Calculated properties

According to G₀W₀@r2SCAN, CaHfF6 [Fm-3m] (start: r²SCAN) has a least direct gap by G0W0 from r2SCAN of 11.92 eV and an excess of the least direct gap over the band gap by G0W0 from r2SCAN of 0.00 eV. According to G₀W₀@r2SCAN, Li2SiAs2 [Fdd2] (start: r²SCAN) has a least direct gap by G0W0 from r2SCAN of 2.59 eV and an excess of the least direct gap over the band gap by G0W0 from r2SCAN of 0.10 eV.